crystal, symmetry, theory, remark, result
TmCoP2, P4/nmm, GGA-PBE, -, unit cell volume 125.9 Å³; number of atoms in the cell 8
tetragonal KTlH₂F₄, I422, vdW-DF2, -, unit cell volume (Z = 2) 247.9 Å³
tetragonal Lu₂MoO₆, I4̄2m, HSE, -, volume of the unit cell 246.3 Å³; number of atoms in the cell 18; volume per atom 13.69 Å³
hexagonal Mn₅Rh, P6̄2m, GGA-PBEsol, -, unit-cell volume 65.20 Å³; number of atoms in the cell 6
DyNbS4, I-4m2, MACE-MPA-0 (machine-learned potential), -, unit cell volume 311.7 Å³; number of formula units Z 2; volume per atom 25.98 Å³
hexagonal W₅MoN₆, P6̄m2, PET-OMAD-S (machine-learned potential), -, cell volume V (12 atoms) 120.9 Å³
L12 AuCu3, Pm-3m, SevenNet-0 (machine-learned potential), -, unit cell volume (4 atoms) 53.77 Å³
plumboselite (Pb3SeO5), Cmc21, rVV10, -, unit cell volume (Z = 4) 676.7 Å³
tetragonal Ag₃Pt, I4/mmm, GGA-PBEsol, -, unit cell volume (8 atoms) 129.0 Å³
half-Heusler TiPtGe, F-43m, r²SCAN, -, unit cell volume 210.4 Å³; number of atoms in the cell 12
trigonal Cd₅ZnSe₂Te₄, P3m1, r²SCAN, -, cell volume (12 atoms) 383.2 Å³
orthorhombic LiBe₂InTe₄, Pmn2₁, HSE, -, conventional cell volume 433.8 Å³; number of formula units Z 2
hexagonal TaRuGe, P6̄m2, PET-OMAD-S (machine-learned potential), -, cell volume (3 atoms) 45.13 Å³
CaVMnP2, I-4m2, rVV10, doubtful: it relaxed to a cell whose proportions differ from the given one's by over 8%, conventional cell volume (Z = 2) 169.9 Å³
rhombohedral KVF₃, R3̄m, PBE0, -, "conventional cell volume (hexagonal axes, Z = 15) 1112 Å³; volume per atom 14.82 Å³"
Hf2NiSi2, C2/m, SevenNet-0 (machine-learned potential), -, volume of the conventional unit cell (Z = 4) 313.0 Å³
CaZn2AlSn, F222, MACE-MPA-0 (machine-learned potential), -, volume of the unit cell 423.1 Å³; number of atoms in the cell 20
orthorhombic Ti₃Rh₅, Cmmm, r²SCAN, -, unit cell volume 229.8 Å³; number of atoms in the cell 16
rhombohedral ordered In₀.₅Ga₀.₅P₀.₅As₀.₅, R3m, GFN1-xTB (tight binding), -, "unit cell volume (hexagonal axes, 12 atoms) 293.1 Å³; volume per atom 24.43 Å³"
TaNb2VTe8, C2/m, r2SCAN+rVV10, -, unit-cell volume (24 atoms) 655.2 Å³; volume per atom 27.30 Å³
orthorhombic GeSe, Cmcm, rev-vdW-DF2, -, cell volume V (8 atoms) 183.7 Å³
monoclinic CeZr₂N₄, C2/m, r²SCAN, -, unit cell volume 370.7 Å³; number of atoms in the cell 28
siderite (FeCO3), R-3c, GGA-PBEsol, -, unit cell volume (hexagonal axes) 281.8 Å³; number of atoms in the cell 30
triclinic AgPbF₇, P1̄, HSE, -, unit cell volume 157.3 Å³; number of formula units Z 1